[r²SCAN+U] orthorhombic PrMn₂O₅ (space group Pbam) (remark: 4f levels left out): calculated smallest direct gap = 1.87 eV
[r²SCAN+rVV10] rhombohedral NaPrTe₂ (space group R3̄m) (remark: 4f levels left out): calculated smallest direct gap = 2.29 eV